Q: What does DFT-r2SCAN give for CuFeSe$_2$ (P$\bar{4}$2m)?
A: The K$_0$ is 36 GPa.

Q: What does DFT-r2SCAN give for LaNiAgP$_2$ (P4/nmm)?
A: The reflectance (λ = 450 nm) is 44 %, the reflectance (λ = 550 nm) is 44 %, the reflectance (λ = 633 nm) is 41 % and the reflectance (λ = 650 nm) is 42 %.

Task: estimate the r2SCAN0 result for Ag$_2$PdO$_2$ (Immm).
Answer: formation energy from the elements -0.3 eV per atom

Q: What does DFT-r2SCAN give for SrCa$_3$S$_4$ (Cmmm)?
A: The K$_0$ is 59 GPa.

Q: What does r2SCAN+rVV10 give for Pm-3m NdZn(100) on P21 HfZrO4(001) [ferroelectric hafnia (100)]?
A: The minimum atom–atom distance between film and substrate is 2.36 angstrom and the interface dipole (ID) is -0.97 eV.

Task: estimate the DFT (LDA) result for ScGa$_2$AlN$_4$ (Cmmm) (+3% biaxial strain parallel to (010)).
Answer: computed band gap E$_g$ 0.2 eV

Task: estimate the DFT-r2SCAN result for Hf4TiRh3 (Pmmm) (remark: metallic, and in good metals electrons carry most of the heat).
Answer: B/G 2.94, longitudinal speed of sound 4.33 km s⁻¹, transverse sound velocity 2.10 km s⁻¹, average elastic wave velocity v$_m$ 2.36 km s⁻¹, θ$_D$ 269 K and κ$_L$,min 0.70 W/m-K

Task: estimate the PBEsol+DMFT result for CrCu$_5$ (Cmmm) (with the lattice vectors of CrNi$_5$).
Answer: maximum PM-phase persistent d-shell moment 3.661 μB and maximum instantaneous local moment of a d shell 3.848 μB

Task: estimate the r2SCAN+U result for Sr3TiNb2O9 (P-3m1).
Answer: strontium 4d density of states at the Fermi energy per eV per strontium atom 0.040, titanium 3d density of states at the Fermi energy per eV per titanium atom 0.89, niobium 4d density of states at the Fermi energy per eV per niobium atom 1.05 and oxygen 2p density of states at the Fermi energy per eV per oxygen atom 0.044

Q: What does DFT-r2SCAN give for LiIO$_3$ (P6$_3$)?
A: The powder d$_{eff}$ is 7.77 pm/V, the largest nonlinear optical coefficient d with fundamental and second harmonic polarised in the same direction is 9.34 pm/V and the Miller δ is 0.537 pm/V.

Task: estimate the r2SCAN + spin-orbit coupling result for free carriers (electrons) in witherite (BaCO$_3$).
Answer: Seebeck coefficient at 600 K and a carrier concentration of 1e+18 cm⁻³ -574 μV/K, Seebeck coefficient at 600 K and a carrier concentration of 1e+19 cm⁻³ -377 μV/K, Seebeck coefficient at 600 K and a carrier concentration of 1e+20 cm⁻³ -190 μV/K and Seebeck coefficient at 600 K and a carrier concentration of 1e+21 cm⁻³ -57 μV/K

Task: estimate the DFT-r2SCAN result for CaPd2GeSi (P4/nmm).
Answer: K$_0$ 108 GPa

Q: What does DFT-r2SCAN give for Ti$_4$AuGaC$_2$ (P$\bar{6}$m2)?
A: The elastic constant C$_{11}$ is 304 GPa, the elastic constant C$_{12}$ is 95.8 GPa, the elastic constant C$_{13}$ is 84.1 GPa, the elastic constant C$_{33}$ is 302 GPa and the elastic constant C$_{44}$ is 71.2 GPa.

Q: What does r2SCAN+U give for Sr$_3$InCrO$_6$ (R$\bar{3}$c) (at T = 300 K)?
A: The lattice thermal conductivity is 5.6 W/m-K, the monoisotopic lattice thermal conductivity is 5.6 W/m-K, the κ$_{ph}$ with boundary scattering for 100 nm grains is 3.9 W/m-K, the phononic thermal diffusivity is 2.3 mm²/s, the volumetric heat capacity at constant volume is 2.49 MJ/(m³ K) and the heat-capacity-weighted anharmonic phonon linewidth as a percentage of frequency is 1.9.

Q: What does DFT-r2SCAN give for BaMgPtGe2 (I-4m2)?
A: The Ge 4p orbital occupancy per atom is 3.5 and the Ge 4p-band center vs. E$_F$ (occupied states) is -2.43 eV.

Task: estimate the r2SCAN+U result for Y$_2$MnSbO$_7$ (Imma).
Answer: magnetic moment on the manganese atom 3.42 μB